At the r2SCAN + SOC level, beryllium diphosphide (space group P21/c, No. 14) shows a 600 K thermoelectric power (TEP) without doping of 44 uV/K.
According to r2SCAN, Mn4TaTi3 (space group Pmmm, No. 47) has a modulus of elasticity in shear of 74.1 GPa, an elastic modulus (E) of 188 GPa, a Poisson's coefficient ν of 0.27, a theoretical density of 8.21 g cm⁻³, a bulk modulus of elasticity of 137 GPa and an elastic anisotropy (universal index) of 0.38.
According to SevenNet-0 (machine-learned potential), CdCsAs (space group P4/nmm, No. 129) has a formation energy from the elements of -0.43 eV per atom.
According to HSE06 + SOC, holes in the valence band of hexagonal BiRb3 (space group P63/mmc, No. 194) has a S at carrier concentration 1e+18 cm⁻³ and T = 600 K of -65 uV/K, a S at carrier concentration 1e+19 cm⁻³ and T = 600 K of -61 uV/K and a S at carrier concentration 1e+21 cm⁻³ and T = 600 K of 149 uV/K.
According to r2SCAN, MgLaCa (space group P4/nmm, No. 129) has a density of states at the Fermi level of 0.82 per eV per atom.
According to r2SCAN+SOC, Sr substituting for Ac (SrAc) in BiAcK2Se4 (space group P2/m, No. 10) (substituted fraction x = 1/4) (remark: doubtful: it includes the strain energy of another functional's geometry) has a substitution energy of 2.16 eV.
At the r2SCAN level, Li3NiIr5Zn (space group Cm) shows a ρλ product of 13.2 10⁻¹⁶ Ω m², a resistivity–mean free path product along the most favorable axis of 7.0 10⁻¹⁶ Ω m², a resistivity × electron MFP, worst axis of 65.2 10⁻¹⁶ Ω m² and a spin polarization of the current (negative for minority spin) of 0.00 %.
At the r2SCAN level, MnFe6Ga6 (space group Immm) shows a second-order elastic constant C44 of 44.3 GPa, a second-order elastic constant C55 of 80.3 GPa and a second-order elastic constant C66 of 45.5 GPa.
At the optB86b-vdW level, YBaTe2 (space group P4/mmm, No. 123) shows a DOS near EF (about ±0.2 eV) of 0.464 states/eV per atom and an average electron speed at the Fermi level of 5.902 10⁵ m/s.
At the r2SCAN with HSE06 band edges level, a Te vacancy (VTe) in Be5Te3Se2 (space group I-4m2, No. 119) (4f site at (0, 0.5, 0.64)) shows a number of unpaired electrons (q = +2) of 0.00, a number of unpaired electrons (q = +1) of 1, a number of unpaired electrons (q = 0) of 0.00, a number of unpaired electrons (q = -1) of 1 and a number of unpaired electrons (q = -2) of 0.00.
According to r2SCAN, Ba2GeSi3O10 (space group P21, No. 4) has a bulk elastic modulus of 55 GPa.
At the r2SCAN with HSE06 band edges level, Al on the S site (AlS) in Al4BaS7 (space group Pmn21, No. 31) (4b (0.25 0.17 0.03), allowed μi giving the lowest defect E_form) (remark: further charges may be stable) shows a defect formation energy ΔHD,q (q = +3, EF = EV) of -2.34 eV, a defect formation energy ΔHD,q (q = +2, EF = EV) of -0.69 eV, a defect formation energy ΔHD,q (q = +1, EF = EV) of 0.72 eV, a defect formation energy ΔHD,q (q = 0, EF = EV) of 3.17 eV, a defect formation energy ΔHD,q (q = -1, EF = EV) of 5.67 eV and a defect formation energy ΔHD,q (q = -2, EF = EV) of 9.15 eV.
According to r2SCAN, RhRuMn6 (space group P4/mmm, No. 123) has an unscreened Drude ħω_p of 3.91 eV, a minimum unscreened plasma energy over polarizations of 3.16 eV, a lowest-energy plasmon of 11.60 eV, an absorptance averaged over the solar spectrum in the opaque limit of 42 %, a visible light transmittance of a 10 nm film of 17 % and a bandwidth of hyperbolic dispersion of 0.00 eV.
At the r2SCAN level, Ga2Zn2La (space group P4/nmm, No. 129) shows a Ga 4s electron count per atom (filled states) of 1.3, a gallium 4s band centre (filled states only, Fermi level at zero) of -6.43 eV, a Ga 4p electron count per atom (filled states) of 2.7 and a gallium 4p band centre (filled states only, Fermi level at zero) of -2.64 eV.
At the HSE06 level, Al2Mo3O12 (space group Pbcn) shows a theoretical smallest valence-to-conduction band separation at the same k-point of 5.34 eV.
At the r2SCAN+U level, Na2NiPO4F (space group P21/c, No. 14) shows a Ni 3d electron count per atom (filled states) of 8.2, a barycentre of the filled part of the Ni 3d band referenced to the valence band edge Ev of -2.37 eV, a P 3p electron count per atom (filled states) of 1.1, a barycentre of the filled part of the P 3p band referenced to the valence band edge Ev of -4.98 eV, an O 2p electron count per atom (filled states) of 5.1 and a barycentre of the filled part of the O 2p band referenced to the valence band edge Ev of -2.78 eV.
At the r2SCAN+rVV10 level, IrCa3 (space group Cmcm, No. 63) shows a L* (CIELAB colour) of 76, a CIELAB a* of -1, a color parameter b* of 5 and a C* of 5.
At the r2SCAN with HSE06 band edges level, Sm substituting for La (SmLa) in Y7LaO12 (space group C2/c, No. 15) (growth conditions most conducive to defect formation) shows a defect formation energy ΔHD,q (q = 0, EF = EV) of -0.08 eV, a defect formation energy ΔHD,q (q = -1, EF = EV) of 5.14 eV and a defect formation energy ΔHD,q (q = -2, EF = EV) of 10.82 eV.
At the HSE06 level, SnGeTeS (space group R3m, No. 160) shows a theoretical band gap Eg of 0.66 eV.
At the r2SCAN level, Pd2TiZr3 (space group P4mm, No. 99) shows a reflectance at 450 nm of 59 %, a reflectance at 550 nm of 63 %, a reflectance at 633 nm of 65 % and a reflectance at 650 nm of 65 %.
At the HSE03 level, WPd3Cu2 (space group P4/mmm) (+1% biaxial strain in the (001) plane) shows a theoretical band gap Eg of 0.00 eV.
At the r2SCAN+rVV10 level, CdTl3K3I8 (space group R-3m, No. 166) shows a K-site Vzz of 0.72 ×10²¹ V/m², a potassium electric field gradient (EFG) asymmetry parameter of 0.55, a size of the K NMR quadrupolar coupling CQ of 1.05 MHz, a highest nuclear quadrupole resonance frequency of potassium of 0.550 MHz, a Tl-site Vzz of 4.45 ×10²¹ V/m² and a thallium electric field gradient (EFG) asymmetry parameter of 0.69.
According to r2SCAN+rVV10, AgCs2I3 (space group Pnma, No. 62) has a splitting of the top two valence bands of 0.00 eV.
At the r2SCAN level, Au3AsS3 (space group R3c) shows a shallow-acceptor binding energy (hydrogenic effective-mass model) of 179.6 meV, an acceptor Bohr radius of 4.3 angstrom, a donor level depth EC − ED (hydrogenic model) of 60.5 meV, a donor Bohr radius of 12.8 angstrom and a static permittivity εs in the screened Coulomb potential of a point charge of 9.3.
At the PBEsol level, diantimony pentasulfide (space group C2/c, No. 15) shows a minimum optical phonon frequency ω_min at the Γ point (imaginary modes negative) of 35.19 cm^-1.
At the r2SCAN+U level, CoCaP2O7 (space group P-1, No. 2) (at a temperature of 300 K) shows a κ_lat of 1.9 W m-1 K-1, an isotopically pure lattice thermal conductivity of 1.9 W m-1 K-1, a phonon thermal conductivity for a grain size of 100 nm of 1.7 W m-1 K-1, a lattice thermal diffusivity of 0.80 mm²/s, an isochoric heat capacity Cv of 2.40 MJ/(m³ K) and a heat-capacity-weighted anharmonic phonon linewidth as a percentage of frequency of 3.8.
At the r2SCAN level, CuRh2Mg3YGd2 (space group Amm2, No. 38) shows a dNN(Mg–Cu) of 2.68 angstrom, a dNN(Mg–Rh) of 2.85 angstrom, a dNN(Gd–Rh) of 2.97 angstrom and a dNN(Y–Rh) of 2.99 angstrom.
At the r2SCAN+rVV10 level, AlGeBr5 (space group Cc) shows an electron band mass of 0.88 mₑ.
At the r2SCAN level, NiPdP (space group P-62m) shows a wavelength of the reflectance dip of 530 nm and a dip reflectivity R_dip of 45 %.
At the r2SCAN+U level, Sr4Fe3IrO12 (space group P4/m) shows an unsigned on-site spin magnetic moment (Ir, w/ SOC) of 1.04 μB and a total ms (with SOC) of 6.83 μB per formula unit.
According to r2SCAN, the (100) surface of NbAu4 (space group I4/m) (9.6 Å film) has an average nearest-neighbor distance ⟨dNN⟩ of 2.788 angstrom, a film thickness (nucleus to nucleus) of 8.616 angstrom and a minimum interatomic distance of 2.762 angstrom.
At the PBEsol level, InNb4C2P (space group P-6m2, No. 187) shows a minimum optical phonon frequency ω_min at the Γ point (imaginary modes negative) of 76.56 cm^-1, a basal-plane resistivity due to electron-phonon scattering at 300 K of 20.69 μΩ-cm, a phonon-limited electrical resistivity ρc at 300 K of 47.00 μΩ-cm, a dimensionless electron–phonon coupling λel-ph of 0.460 and an electronic mean free path ℓ at 300 K of 5.870 nm.